DD-r2SCANH with spin-orbit coupling predicts that Ta₂Mo₂O₁₁ (R3̄m, no. 166) has an excess of the smallest direct bandgap over the fundamental bandgap at the DD-r2SCANH level of 0.00 eV.

r²SCAN gives K₃GdV₂O₈ (P2₁/m, no. 11) a mean Bader effective charge Q_B of K of 0.86 e, a mean Bader effective charge Q_B of Gd of 2.24 e, a mean Bader effective charge Q_B of V of 2.22 e and a mean Bader effective charge Q_B of O of -1.16 e.

HSE06 gives Ba₂Ti₁₁O₂₄ (P1, no. 1) an electronic contribution to the dielectric constant of 4.76, a refractive index of 2.18, a birefringence Δn of 0.201, a reflectance in the transparent region below the gap of 0.138 and an electronic part of the polarisability (α_el) of 59.7 Å³ per formula unit.

r²SCAN predicts that La₃Ni₂Si₂N₃ (I4/mmm, no. 139) has a 3p-projected electron count per Si site in the occupied bands of 2.5, a mean energy of the filled silicon 3p states measured from the Fermi level of -3.89 eV, a 2p-projected electron count per N site in the occupied bands of 4.0 and a mean energy of the filled nitrogen 2p states measured from the Fermi level of -3.04 eV.

r²SCAN predicts that Ag3Zn12Al (P4/mmm) has an atomic volume of 14.8 Å³ per atom.

r2SCAN+U predicts that CaMo2O4 (Fd-3m) has a bulk modulus of 148 GPa.

r2SCAN+rVV10 shifted to the HSE06 gap predicts that (NH₄)₄(CO₃)(HCO₃)₂·H₂O (Fmm2, no. 42) has a static index of refraction (electronic only) of 1.52, an electronic contribution to the dielectric constant of 2.32, a RI at 589 nm of 1.53, a long-wavelength birefringence of 0.125, a birefringence Δn at 589 nm of 0.131 and an Abbe number of 74.

r²SCAN gives BaSr2CaCu (P4/mmm) a free-carrier plasma frequency of 2.60 eV, an rms electron group velocity at E_F of 3.61 ×10⁵ m/s, a ρ_0 × λ of 29.8 ×10⁻¹⁶ Ω m², a plasma frequency along the direction where it is lowest of 2.49 eV, a largest principal plasma frequency of 2.81 eV and a ρλ product along the best axis of 27.1 ×10⁻¹⁶ Ω m².